Computed values

1. Pd2In3 (space group P-3m1): rMS-RPBEl unit cell volume (Z = 1) 100.3 Å³, volume per atom 20.06 Å³
2. high-temperature monoclinic Bi$_2$MoO$_6$: RPBE (remark: it relaxed far from the starting structure) cell volume V 2883 Å³, number of formula units Z 16
3. CaGa4O7 (space group C2/c): PET-OMAD-S+D3(BJ) (machine-learned potential) cell volume 638.3 Å³, number of formula units Z 4
4. InGa3Al2P6 (space group P3m1): revPBE+D3(BJ) unit cell volume 248.7 Å³, number of atoms in the cell 12